{"compound": "InO glass (atomic ratio In:O = 40:60)", "system": "Ag at the In position, averaged over sites, Fermi level at the valence band maximum, referenced to fcc Ag and tetragonal In", "method": "r²SCAN", "remark": "the same calculation in HSE06 failed its lab check; a learned potential made the glass", "defect formation energy E_f in the +1 charge state [eV]": 4.62, "defect formation energy E_f in the 0 charge state [eV]": 4.79, "defect formation energy E_f in the -1 charge state [eV]": 5.75, "defect formation energy E_f in the -2 charge state [eV]": 7.40}
{"compound": "LaO glass (atomic ratio La:O = 40:60)", "system": "Yb at the La position, Δμ_Yb = 0 (fcc), Δμ_La = 0 (dhcp), EF − E_VBM = 0, site average", "method": "r²SCAN", "remark": "the same calculation in HSE06 failed its lab check; a learned potential made the glass; a lower structure may be missing", "defect formation energy E_f in the +1 charge state [eV]": 0.74, "defect formation energy E_f in the 0 charge state [eV]": 0.86}
{"compound": "amorphous HfSiO4", "system": "In on Si's site, mean over sites, Fermi level at the valence band's top, against tetragonal In and Si", "method": "r²SCAN", "remark": "the same calculation in HSE06 failed its lab check; a learned potential made the glass", "defect formation energy E_f in the 0 charge state [eV]": 6.41, "defect formation energy E_f in the -1 charge state [eV]": 6.97, "defect formation energy E_f in the -2 charge state [eV]": 10.82, "defect formation energy E_f in the -3 charge state [eV]": 14.42}
{"compound": "HfO glass (atomic ratio Hf:O = 33.3:66.7)", "system": "interstitial Mg atom, averaged over sites, EF = E_VBM, μ_Mg from hcp Mg", "method": "r²SCAN", "remark": "the same calculation in HSE06 failed its lab check; a learned potential made the glass", "defect formation energy E_f in the +2 charge state [eV]": -6.57, "defect formation energy E_f in the +1 charge state [eV]": -2.85, "defect formation energy E_f in the 0 charge state [eV]": 0.97}
{"compound": "GaO glass (atomic ratio Ga:O = 40:60)", "system": "Li at the Ga position, average over sites, Fermi level at the valence band maximum, μ_Li from bcc Li and μ_Ga from alpha-Ga", "method": "r²SCAN", "remark": "the same calculation in HSE06 failed its lab check; a learned potential made the glass", "defect formation energy E_f in the 0 charge state [eV]": 3.28, "defect formation energy E_f in the -1 charge state [eV]": 4.05, "defect formation energy E_f in the -2 charge state [eV]": 4.66}
{"compound": "amorphous La2Si2O7", "system": "interstitial Mg, mean over sites, Fermi level at the valence band's top, against hcp Mg", "method": "r²SCAN", "remark": "the same calculation in HSE06 failed its lab check; a learned potential made the glass", "defect formation energy E_f in the +2 charge state [eV]": -6.74, "defect formation energy E_f in the +1 charge state [eV]": -2.83, "defect formation energy E_f in the 0 charge state [eV]": 0.91}
{"compound": "SiO glass (atomic ratio Si:O = 33.3:66.7)", "system": "Zr at the Si position, mean of the sampled sites, EF = Ev, relative to elemental Si and ω-Zr", "method": "r²SCAN", "remark": "the same calculation in HSE06 failed its lab check; a learned potential made the glass", "defect formation energy E_f in the 0 charge state [eV]": -0.84, "defect formation energy E_f in the -1 charge state [eV]": 5.32}
{"compound": "YO glass (atomic ratio Y:O = 40:60)", "system": "Ga at the Y position, averaged over sites, EF = E_VBM, μ_Ga from α-Ga, μ_Y from hcp Y", "method": "r²SCAN", "remark": "the same calculation in HSE06 failed its lab check; a learned potential made the glass", "defect formation energy E_f in the +1 charge state [eV]": 4.31, "defect formation energy E_f in the 0 charge state [eV]": 4.58, "defect formation energy E_f in the -1 charge state [eV]": 8.08, "defect formation energy E_f in the -2 charge state [eV]": 10.78}